Computed values

We ran r²SCAN+rVV10 on Janus SnSSe in P3m1 and found that its unit cell volume (3 atoms) is 73.95 Å³ and its volume per atom is 24.65 Å³.
We ran PBE+D3 on ordered Sn0.75Si0.25C in P-43m and found that its unit cell volume is 117.9 Å³ and its number of atoms in the cell is 8.
When lead bismuth niobium oxide (Pb2BiNbO6) in Amm2 is calculated with DFT-PBEsol, the unit cell volume (20 atoms) is 336.5 Å³.
We ran HISS on SrSn3Te3Se in Amm2 and found that its volume of the unit cell is 519.1 Å³ and its number of atoms in the cell is 16.
When V2TiWS8 in Pmm2 is calculated with r²SCAN+D3(BJ), the unit cell volume (Z = 1) is 214.9 Å³.
We ran DFT-PBEsol on indium molybdenum oxide (In2MoO6) in I-42m and found that its unit cell volume (18 atoms) is 231.8 Å³.
When Hf4MnIr3 intermetallic in I4/mmm is calculated with DFT (r2SCAN), the conventional cell volume is 272.5 Å³ and the number of formula units Z is 2.
When NbMo2Se4Te2 in P-6m2 is calculated with rev-vdW-DF2, the volume of the conventional unit cell is 207.3 Å³ and the number of atoms in the cell is 9.